DFT results

Ca<sub>2</sub>ZrTiAs<sub>4</sub> (space group #10); r2SCAN; ε<sub>2</sub> at 0.5 eV excluding the intraband (Drude) term: 3.0; ε<sub>2</sub> at 0.75 eV excluding the intraband (Drude) term: 9.3; ε<sub>2</sub> at 1 eV excluding the intraband (Drude) term: 22; ε<sub>2</sub> at 1.25 eV excluding the intraband (Drude) term: 22; ε<sub>2</sub> at 1.5 eV excluding the intraband (Drude) term: 18; ε<sub>2</sub> at 2 eV excluding the intraband (Drude) term: 8.7